HSE06+SOC gives electron transport in Ag₃SnP₇ in P2₁/m, no. 11 a Seebeck coefficient at 300 K (doping 1e+18 per cm³) of -463 μV/K, a Seebeck coefficient at 300 K (doping 1e+19 per cm³) of -271 μV/K, a Seebeck coefficient at 300 K (doping 1e+20 per cm³) of -118 μV/K and a Seebeck coefficient at 300 K (doping 1e+21 per cm³) of -31 μV/K.

HSE06+SOC predicts that electron transport in CaB₄O₆F₂ in P1̄, no. 2 has a Seebeck coefficient at 300 K (doping 1e+18 per cm³) of -441 μV/K, a Seebeck coefficient at 300 K (doping 1e+19 per cm³) of -247 μV/K and a Seebeck coefficient at 300 K (doping 1e+20 per cm³) of -88 μV/K.

HSE06+SOC predicts that electron transport in α-SrGe(PO₄)₂ has a Seebeck coefficient at 300 K (doping 1e+18 per cm³) of -433 μV/K, a Seebeck coefficient at 300 K (doping 1e+19 per cm³) of -241 μV/K, a Seebeck coefficient at 300 K (doping 1e+20 per cm³) of -86 μV/K and a Seebeck coefficient at 300 K (doping 1e+21 per cm³) of -46 μV/K.

HSE06+SOC gives electron transport in SrCaSn₂Te₄ in P2/m, no. 10 a Seebeck coefficient at 300 K (doping 1e+18 per cm³) of -344 μV/K, a Seebeck coefficient at 300 K (doping 1e+19 per cm³) of -166 μV/K, a Seebeck coefficient at 300 K (doping 1e+20 per cm³) of -72 μV/K and a Seebeck coefficient at 300 K (doping 1e+21 per cm³) of -37 μV/K.

HSE06+SOC gives holes in yavapaiite-type BaGe(PO4)2 in C2/m a Seebeck coefficient at 300 K (doping 1e+18 per cm³) of 684 μV/K, a Seebeck coefficient at 300 K (doping 1e+19 per cm³) of 486 μV/K, a Seebeck coefficient at 300 K (doping 1e+20 per cm³) of 291 μV/K and a Seebeck coefficient at 300 K (doping 1e+21 per cm³) of 108 μV/K.

r2SCAN+SOC predicts that electron transport in Cu₃VO₄ in I4̄2m, no. 121 (remark: The undoped crystal's own electrons and holes change the coefficient by 10 μV/K or more up to 10¹⁹ per cm³ at 600 K and up to 10¹⁹ at 900 K, and the second set's often at heavier doping and lower temperature too. Those values hang on the gap, and on giving electrons and holes the same relaxation time. r2SCAN usually makes a gap too narrow. HSE06 gives these bands a gap of 1.79 eV) has a Seebeck coefficient at 300 K (doping 1e+18 per cm³) of -427 μV/K, a Seebeck coefficient at 300 K (doping 1e+19 per cm³) of -234 μV/K, a Seebeck coefficient at 300 K (doping 1e+20 per cm³) of -81 μV/K and a Seebeck coefficient at 300 K (doping 1e+21 per cm³) of -28 μV/K.

HSE06+SOC gives valence-band holes in monoclinic RuP₄ a Seebeck coefficient at 300 K (doping 1e+18 per cm³) of 583 μV/K, a Seebeck coefficient at 300 K (doping 1e+19 per cm³) of 386 μV/K, a Seebeck coefficient at 300 K (doping 1e+20 per cm³) of 198 μV/K and a Seebeck coefficient at 300 K (doping 1e+21 per cm³) of 68 μV/K.

r2SCAN+SOC gives electron transport in Cs₂LiAsO₄ in Cmc2₁, no. 36 a Seebeck coefficient at 300 K (doping 1e+18 per cm³) of -389 μV/K, a Seebeck coefficient at 300 K (doping 1e+19 per cm³) of -200 μV/K and a Seebeck coefficient at 300 K (doping 1e+20 per cm³) of -62 μV/K.